Simulation summary

r2SCAN run on BaAu4Sn12 [Im-3, cubic] finished: total magnetic moment = 0.00 μB/formula unit
r2SCAN+U+rVV10 run on Tl3MnBr5 [I4/mcm] finished: net magnetic moment = 0.00 μB per formula unit
HSE06 run on Cs4ZnSnSb2Te2 [Pccm, orthorhombic] finished: magnetic moment per formula unit = 0.00 μB
r2SCAN run on Nb2O5 (niobium pentoxide) [I4/m, tetragonal] finished: net magnetic moment = 0.00 μB/formula unit
HISS run on FeCo2In2Ga2 [Fmmm, orthorhombic] (remark: another spin order may be lower) finished: total magnetic moment = 6.39 μB per formula unit
r2SCAN+rVV10 run on LiCuRuBr6 [R3, rhombohedral] (remark: another spin order may be lower) finished: magnetic moment per formula unit = 2.00 μB
PBE run on WFeCo2P2 [Pmn21, orthorhombic] (remark: another spin order may be lower) finished: total magnetic moment = 2.39 μB per formula unit
HSE06 run on NaYBe2F8 [I-4, tetragonal] finished: net magnetic moment = 0.00 μB per formula unit
r2SCAN run on K4PdAu5 [C2/m, monoclinic] finished: net magnetic moment = 0.00 μB per formula unit
PBEsol run on PtNi4Cu5 [P4/mmm] (remark: another spin order may be lower) finished: magnetic moment = 1.14 μB/formula unit
r2SCAN run on KNaSO4 [I-4, tetragonal] finished: total magnetic moment = 0.00 μB per formula unit
r2SCAN run on Hf4TeS [P63/mmc, hexagonal] finished: total spin moment = 0.00 μB/formula unit
r2SCAN run on Sr2FeCuSn4 [Amm2, orthorhombic] finished: magnetic moment = 0.00 μB/formula unit
r2SCAN run on LaHf27Zr26N54 [P-1, triclinic] finished: magnetic moment = 0.00 μB per formula unit
LDA run on Pr2Ni2I [P63/mmc, hexagonal] finished: magnetic moment per formula unit = 4.81 μB
r2SCAN run on WSi35C36 [P3m1, trigonal] finished: net moment = 0.00 μB/formula unit